According to r2SCAN+rVV10, Ba2NbS4 (I4/mmm) has an elastic constant C11 of 143 GPa, an elastic constant C12 of 37.7 GPa, an elastic constant C13 of 34.8 GPa, an elastic constant C33 of 116 GPa, an elastic constant C44 of 24.1 GPa and an elastic constant C66 of 33.9 GPa.
According to r²SCAN, Zr7Rh3 (P63mc) has an elastic constant C11 of 165 GPa, an elastic constant C12 of 90.1 GPa, an elastic constant C13 of 91.9 GPa, an elastic constant C33 of 143 GPa and an elastic constant C44 of 30.3 GPa.